Simulation summary

* C5H3CuIN3S in P21/c, no. 14: r2SCAN+SOC valence-band spin splitting 0.00 meV, valence-band spin-splitting constant 0.00 eV Å, spin-splitting energy ΔE (CB) 0.00 meV, coefficient α of the linear-in-k spin splitting in the conduction band 0.00 eV Å